First-principles data

According to PET-OMAD-S (machine-learned potential), Ba6ZrSe8 [Fm-3m] has a volume of the unit cell of 2142 Å³, a number of formula units Z of 4 and a volume per atom of 35.69 Å³.

According to DFT-PBEsol, GeSiN₂O [No. 9] has a unit cell volume of 257.6 Å³, a number of formula units Z of 4 and a volume per atom of 12.88 Å³.

According to DFT-r2SCAN, Mg₅Cd₂In₅ [No. 12] has a unit cell volume (Z = 2) of 548.4 Å³.

At the PET-MAD-S 1.6 (machine-learned potential) level, KAlTe₂ [No. 140] shows a cell volume (16 atoms) of 519.6 Å³.

According to r2SCAN+U, SrCoTi₂O₆ [No. 31] has a volume of the unit cell of 440.4 Å³, a number of atoms in the cell of 40 and a volume per atom of 11.01 Å³.

At the PET-OMAD-S+D3(BJ) (machine-learned potential) level, C₄H₈N₂OS [No. 14] (remark: doubtful: it relaxed to a cell whose proportions differ from the given one's by over 8%) shows a conventional cell volume of 584.5 Å³, a number of formula units Z of 4 and a volume per atom of 9.133 Å³.

At the PET-OMAD-S (machine-learned potential) level, Ca2ZnNSb [P4/mmm] shows a unit cell volume of 96.86 Å³ and a number of atoms in the cell of 5.

At the PET-OMat-S (machine-learned potential) level, Co₆AgRu₂Al₆ [No. 69] shows a cell volume of 761.5 Å³, a number of formula units Z of 4 and a volume per atom of 12.69 Å³.